r²SCAN+rVV10 gives a (001)-oriented monoclinic Gd3MnI3 surface [P21/m, monoclinic] (I termination above I and Gd) a surface energy γ of 0.19 J m⁻².

DFT (r2SCAN) predicts that orthorhombic BiSc2MoO8 [Cmmm, orthorhombic] has an electronic density of states N(E_F) with SO coupling of 0.14 per eV per atom.